| formula | symmetry | functional | electronic density of states N(EF) with SO coupling [per eV per atom] |
|---|---|---|---|
| YNiSb2 | P4/nmm | r²SCAN | 0.54 |